Calculated properties

compound & space group & system & theory & remark & result \\
\hline
C$_{16}$H$_{12}$F$_{4}$N$_{2}$ & P2$_{1}$/c, #14 & - & r2SCAN+rVV10 shifted to the HSE06 gap & - & long-wavelength refractive index 1.79; high-frequency relative permittivity 3.20; 589 nm refractive index 1.85; Δn (long-wavelength limit) 0.506; optical birefringence at 589 nm 0.593; V$_{d}$ 17 \\
Li$_{3}$NaSiO$_{4}$ & I4$_{1}$/a, #88 & Si-site vacancy ($\mathrm{V_{Si}}$), under the most favorable growth conditions for the defect & r2SCAN with HSE06 band edges & further charges may be stable & defect formation energy at the valence band maximum (q = +3) 0.85 eV; defect formation energy at the valence band maximum (q = +2) 0.88 eV; defect formation energy at the valence band maximum (q = +1) 2.29 eV; defect formation energy at the valence band maximum (q = 0) 4.23 eV; defect formation energy at the valence band maximum (q = -1) 7.32 eV; defect formation energy at the valence band maximum (q = -2) 10.45 eV \\
HgGeMoBr6 & C2/m & - & r2SCAN+rVV10 & - & volume 29 A^3/atom \\
Al$_{4}$Au$_{3}$IrLa$_{2}$ & C222, #21 & Ga replacing Au ($\mathrm{Ga_{Au}}$) (4-fold site), site fraction 1/9 & vdW-DF-C09 & doubtful: it includes the strain energy of another functional's geometry & substitutional energy 0.4 eV \\
Al$_{2}$Ca$_{3}$P$_{4}$ & C2/c, #15 & (10$\bar{1}$) slab, Al termination above CaP, from the bulk band edges & hybrid DFT (HSE06) & - & valence band maximum below the vacuum level 4.3 eV \\
InY$_{4}$Te$_{3}$ & Cmmm, #65 & - & r2SCAN+rVV10 & - & elastic stiffness C44 21.0 GPa; elastic stiffness C55 66.2 GPa; elastic stiffness C66 23.2 GPa \\
Au$_{4}$VSc & P4/mmm, #123 & - & DFT (r2SCAN) & - & formation energy from the elements -0.5 eV/atom \\
Y2ScInN4 & Pmmm & at 10 GPa & PBEsol on HSE06 bands+SOC & - & orientation-averaged electron mobility at room temperature 383.9 cm2/V·s \\
TaSb$_{7}$F$_{40}$ & P$\bar{1}$, #2 & (1$\bar{1}$1) slab & r2SCAN+rVV10 & - & valence band maximum below the vacuum level 10.8 eV \\
Pd$_{4}$Y$_{5}$Si$_{6}$ & Immm, #71 & (100) slab, Pd4Y5Si6 termination above Pd4Y5Si6 & DFT (r2SCAN) & - & vacuum work function 3.9 eV \\
Sc$_{3}$SeI$_{4}$Cl$_{3}$ & P3m1, #156 & - & r2SCAN+rVV10 & - & average Bader charge of Sc 1.86 e; average Bader charge of Se -1.06 e; average Bader charge of I -0.60 e; average Bader charge of Cl -0.71 e \\
AlCoFe$_{7}$Nb$_{3}$ & P3m1, #156 & - & DFT (r2SCAN) & - & V$_{zz}$(Co) -7.86 ×10²¹ V/m²; (V$_{xx}$ − V$_{yy}$)/V$_{zz}$ at the Co site 0.00; Co quadrupolar coupling magnitude 79.8 MHz; highest NQR transition frequency for Co 17.1 MHz; V$_{zz}$(Al) -0.17 ×10²¹ V/m²; (V$_{xx}$ − V$_{yy}$)/V$_{zz}$ at the Al site 0.00 \\